DFT results

At the DFT-HSE06 level, InAl2NAs2 (Imm2) (-1.5% biaxial strain in the (100) plane) shows a min. optical phonon freq. at Γ (imag. as negative) of 103.9 cm⁻¹.

According to DFT-r2SCAN, orthorhombic TaNb$_6$W (#38) has a Bader volume averaged over Ta sites of 18.6 Å^3, a Bader volume averaged over Nb sites of 16.9 Å^3 and a Bader volume averaged over W sites of 21.4 Å^3.

At the r2SCAN with HSE06 band edges level, P on As's site in CuPt-ordered Ga2AsP (R3m) (in the growth that favours it most) shows an E$_f$(q = 0, E$_F$ = E$_{VBM}$) of 0.12 eV.

At the DFT-r2SCAN level, bilayer perovskite Sr$_3$Rh$_2$O$_7$ shows a site-projected magnetic moment of Rh of 0.52 μ_B.